- Al2Te5 (space group C2/m): HSE calculated bandgap energy 1.35 eV